Computed values

We ran r²SCAN with HSE06 band edges on Cr on the Al site (CrAl) in Al3O3N (R-3m) (9d site (0.5, 0, 0.5), growth conditions most favorable to the defect) (remark: further charges may be stable) and found that its formation energy with Fermi level in mid gap is 0.64 eV.
We ran r²SCAN+rVV10 with HSE06 band edges on F on Te's site in AgInTeSe (Cc) (in the growth that favours it most) and found that its formation energy with Fermi level in mid gap is 1.33 eV.
We ran r²SCAN+rVV10 with HSE06 band edges on F on Br's site in Ta3SBr7 (Cm) (site 4b at 0.18 0.25 0.27, in the growth that favours it most) and found that its formation energy with Fermi level in mid gap is 0.54 eV.
When C on the P site (CP) in CuIn2PS2 (I-4m2) (optimal growth conditions for forming the defect) is calculated with r²SCAN with HSE06 band edges, the formation energy with Fermi level in mid gap is 2.16 eV.